Formula & Space group & Case & Functional & Remark & Result & measured \\
\hline
Hf$_{3}$Au & Pm-3n, #223 & - & DFT-r2SCAN & - & density of states at the Fermi level 0.78 per eV per atom & - \\
In$_{2}$PaVO$_{8}$ & Cmmm, #65 & - & r2SCAN shifted to the HSE06 gap & - & direct optical absorption onset E$_{onset}$ at 1 μm⁻¹ 3.19 eV; calculated energy difference ΔE (absorption onset minus band gap) 0.37 eV; direct optical absorption onset E$_{onset}$ at 10 μm⁻¹ 3.32 eV; direct-transition absorption coefficient α(589 nm) 0.00 per μm; ideal solar cell efficiency η (thickness L = 0.5 μm, direct absorption) 3.3 % & - \\
Y$_{2}$Al(1 0 0) slab & Pnma, #62 & terminated by Y over Y and Al & DFT-r2SCAN & - & mean tensile surface stress (τ$_{11}$ + τ$_{22}$)/2 1.0 N/m & - \\
Tl$_{2}$CeS$_{3}$ & C2/m, #12 & - & r2SCAN+rVV10 shifted to the HSE06 gap & - & index of refraction at 589 nm for light polarized 3° from the c-axis 3.17; refractive index for 589 nm light polarised parallel to the b-axis 3.27; n(589 nm) nearly ⊥ bc 3.44 & - \\
Ba2AgPtO6 & I4/m & at 300 K & DFT-r2SCAN & - & lattice contribution to the thermal conductivity along a within one grain of size 100 nm 1.6 W/m-K; phonon thermal conductivity in the b direction inside one 100 nm grain 1.6 W/m-K; lattice contribution to the thermal conductivity along c within one grain of size 100 nm 1.2 W/m-K & - \\
ordered Zr$_{0.75}$Ti$_{0.25}$Sb & P3m1, #156 & - & DFT-r2SCAN & - & mass per unit volume 6.951 g/cm³; mean distance to the closest neighbouring atom 2.851 angstrom; lattice parameter a 4.082 angstrom; lattice parameter c 13.39 angstrom; mean Sb-site bond distance (CN = 6) 2.892 angstrom & - \\
Pt$_{3}$Al & Pm-3m, #221 & - & DFT-r2SCAN & - & mass per unit volume 17.28 g/cm³; energy above the convex hull of competing phases 17 meV per atom; cohesive energy per atom 5.88 eV/atom; density of states at the Fermi energy 0.69 per eV per atom & Pt3Al (phase not stated): density = 17.453 g/cm³ (X-ray) \\
RbAgPuBr$_{6}$ & P-31c, #163 & - & r2SCAN+rVV10 & - & m$_{e}$* in the ab plane 15 m0 & - \\
Ag$_{2}$MgSiSe$_{3}$S & Cm, #8 & - & DFT-r2SCAN & signs depend on the cell's orientation & Pockels tensor component r$_{51}$ 1.96 pm/V; Pockels tensor component r$_{42}$ -1.78 pm/V; Pockels tensor component r$_{13}$ 1.26 pm/V; Pockels tensor component r$_{23}$ -1.13 pm/V; Pockels tensor component r$_{11}$ -0.33 pm/V; Pockels tensor component r$_{62}$ 0.32 pm/V & - \\
UAu$_{2}$Al(1 0 0) slab & Pnma, #62 & terminated by 2 Au over Al & DFT-r2SCAN & - & Δz of surface Au (positive away from the slab center) -0.18 angstrom & - \\
Ba$_{2}$Cu$_{3}$AgO$_{4}$ & C2/m, #12 & at 4.5 GPa & DFT-HSE06 & - & atomic volume 16.2 Å3/atom & - \\
In$_{2}$SiS$_{3}$(1 0 0) slab & P-1, #2 & terminated by In over S, from the bulk band edges & DFT-HSE06 & - & surface EA 3.19 eV & - \\
SeO2 & P212121 & electrons & r2SCAN+SOC & - & Seebeck coefficient at 600 K and a carrier concentration of 1e+18 cm⁻³ -760 uV/K; Seebeck coefficient at 600 K and a carrier concentration of 1e+19 cm⁻³ -562 uV/K; Seebeck coefficient at 600 K and a carrier concentration of 1e+20 cm⁻³ -365 uV/K; Seebeck coefficient at 600 K and a carrier concentration of 1e+21 cm⁻³ -177 uV/K & - \\
BaC$_{8}$ & Fddd, #70 & - & DFT-r2SCAN & - & ΔH$_{f}$ -0.11 eV/atom & - \\
MoCr$_{2}$Ni$_{9}$ & P4/mmm, #123 & - & r2SCAN+SOC & - & m$_{L}$(Mo) with spins along the a direction -0.013 Bohr magnetons & - \\
Li$_{2}$TlF$_{5}$ & Cmcm, #63 & - & DFT-r2SCAN & - & shortest Li–F distance 1.90 angstrom; shortest Tl–F distance 2.12 angstrom & - \\
PdNi$_{4}$(1 1 0) slab & I4/m, #87 & 12.0 Å film & DFT-r2SCAN & - & mean distance to the closest neighbouring atom 2.442 angstrom; film thickness (nucleus to nucleus) 10.98 angstrom; min. internuclear distance 2.410 angstrom & - \\
MoSi2-type TaNi$_{2}$ & - & - & PBEsol+SOC & - & plasma frequency ω$_{p}$ 4.2 eV; r.m.s. band velocity at the Fermi level 0.44 ×10⁶ m/s; D(E$_{F}$) including both spins 0.44 per eV per atom; λ$_{ep}$ 0.31; transport EPC parameter 0.29; median phonon energy weighted by α_tr²F(ω)/ω 18 meV & - \\
Al$_{5}$NP$_{4}$ & R3m, #160 & - & DFT-r2SCAN & - & ΔH$_{f}$ -0.70 eV/atom & - \\
Fe$_{3}$Co & P2$_{1}$/m, #11 & - & DFT-r2SCAN & - & magnetic moment 2.46 μB per atom & Fe3Co (phase not stated): saturation moment per atom = 2.5 μB (approximate peak value of Fe-Co alloys near this composition) \\
Y2MgAg & Fm-3m & - & DFT-r2SCAN & - & shortest Y–Ag distance 3.22 angstrom; shortest Y–Mg distance 3.22 angstrom & - \\
Ir$_{5}$Zn$_{2}$GaB$_{2}$ & P4/mbm, #127 & - & DFT-r2SCAN & - & EFG tensor eigenvalue V$_{zz}$ for Zn -2.05 ×10²¹ V/m²; asymmetry parameter of the electric field gradient at Zn 0.66; absolute value of the nuclear quadrupole coupling constant of zinc 6.05 MHz; highest ν$_{NQR}$(Zn) 1.69 MHz; EFG tensor eigenvalue V$_{zz}$ for Ga 4.14 ×10²¹ V/m²; asymmetry parameter of the electric field gradient at Ga 0.00 & - \\
Na3GaB4O9 & P21/m & - & DFT-r2SCAN & - & ratio of bulk modulus to shear modulus 1.83; longitudinal speed of sound 6.02 km s⁻¹; shear sound velocity 3.38 km s⁻¹; mean sound velocity v$_{m}$ 3.76 km s⁻¹; Debye characteristic temperature 509 K; glass limit of κ$_{lat}$ 1.5 W/m-K & - \\
Y$_{2}$ZnSe$_{4}$ & Fd-3m, #227 & - & r2SCAN+rVV10 & - & Y RMS displacement per axis at 0 K 0.041 angstrom; Zn RMS displacement per axis at 0 K 0.049 angstrom; Se RMS displacement per axis at 0 K 0.043 angstrom & - \\